First-principles data

Crystal & Symmetry & Theory & Result \\
\hline
trigonal Tl$_3$HgZn$_2$F$_9$ & P$\bar{3}$m1, No. 164 & HSE06 & calculated minimum vertical gap between the valence and conduction bands 4.47 eV; calculated energy gap including spin-orbit interaction 4.33 eV; calculated minimum vertical band gap in the presence of SOC 4.40 eV \\
rhombohedral Al$_2$(CN$_2$)$_3$ & R$\bar{3}$c, No. 167 & HSEsol & calculated minimum vertical gap between the valence and conduction bands 4.20 eV; volumetric mass density 2.51 g/cc; decomposition energy (negative if stable) 100 meV per atom \\
Cs2SeS4 & C2/m & HSE06 & calculated minimum vertical gap between the valence and conduction bands 2.32 eV; calculated energy gap including spin-orbit interaction 2.18 eV \\
Li5BS4 & Pmmn & HSE06 & calculated minimum vertical gap between the valence and conduction bands 4.34 eV; calculated energy gap including spin-orbit interaction 4.30 eV \\
C10H6O4 & Fdd2 & HSE06 & calculated minimum vertical gap between the valence and conduction bands 3.26 eV; calculated energy gap including spin-orbit interaction 2.89 eV \\
Rb4Hg3F10 & I4/mmm & r2SCAN & calculated minimum vertical gap between the valence and conduction bands 3.22 eV; calculated energy gap including spin-orbit interaction 1.39 eV \\
iridarsenite (IrAs$_2$) & P2$_1$/c, No. 14 & HSE06 & calculated minimum vertical gap between the valence and conduction bands 1.58 eV \\
trigonal LaAlWO$_6$ & P312, No. 149 & HSE06 & calculated minimum vertical gap between the valence and conduction bands 4.60 eV; calculated energy gap including spin-orbit interaction 4.53 eV; calculated minimum vertical band gap in the presence of SOC 4.53 eV \\